r2SCAN run on Cd6TeS4Se (No. 8) finished: E_f = -0.73 eV atom⁻¹
r²SCAN+rVV10 run on Tl3TaSe4 (I-43m) finished: E_f = -0.68 eV atom⁻¹
r2SCAN run on Ca2SiO3Cl2 (No. 87) finished: E_f = -3.08 eV atom⁻¹
HSE06 run on Cu3Te2 (No. 99) finished: E_f = -0.14 eV atom⁻¹